Computed values

crystal, space group, functional, result
CuCr2(P2O7)2, P21/c, r2SCAN+U, unit-cell volume 520.0 Å³; number of formula units Z 2; volume per atom 12.38 Å³
SrCaAu4Al2, C2/m, DFT (r2SCAN), cell volume V (32 atoms) 719.6 Å³; volume per atom 22.49 Å³